First-principles data

Compound, Symmetry, Theory, Remark, Result
Ca3Al2P4, "C2/c, #15", DFT-r2SCAN, -, total spin moment per formula unit 0.00 μB
EuPt5, P6/mmm, v2-sregTM, other calculations of this phase find no net moment, total spin moment 6.55 μB per formula unit
CeTl3, "Pm-3m, #221", DFT-r2SCAN, -, net magnetic moment 1.1 μB/formula unit
Hf2Ta13Hg3, "Cmm2, #35", DFT-r2SCAN, -, M_tot 0.00 μB per formula unit
NdIrSi3, I4mm, DFT-HSE06, other calculations of this phase find no net moment, M_tot 3.02 μB per formula unit
Mg2RuPtCu4, "I4/mmm, #139", MS-B86bl, another spin order may be lower, net moment 0.97 μB/formula unit
Fe3Al2Pb, "P-6m2, #187", DFT (LDA), another spin order may be lower, magnetic moment per formula unit 5.48 μB
FeCl3, Im-3, r2SCAN+U+rVV10, -, net moment 0.00 μB/formula unit